First-principles data

With DFT-r2SCAN, we obtain for Sn$_{3}$Ga$_{2}$Sr$_{2}$ (Cmcm) a cell volume of 800.2 Å³, a number of formula units Z of 4 and a volume per atom of 28.58 Å³.
Calculations on GdAg$_{4}$Ir$_{3}$S$_{8}$O$_{32}$ (C2/m) with HSEsol yield a volume of the unit cell of 1252 Å³, a number of atoms in the cell of 96 and a volume per atom of 13.04 Å³.